formula, symmetry, theory, result
Co2AlSiGe2, P-4m2, PBEsol+DMFT, Sommerfeld parameter γ 8.640 mJ/(mol K²)
Sn3Se, Pmm2, r²SCAN+rVV10, E_above_hull 75 meV atom⁻¹; cohesive energy per atom 3.44 eV per atom; density of states at the Fermi level 0.35 per eV per atom; band value of the electronic specific heat coefficient 3.32 mJ/(mol K²); mass density 6.61 g cm⁻³; formation energy per atom including spin-orbit coupling -0.159 eV per atom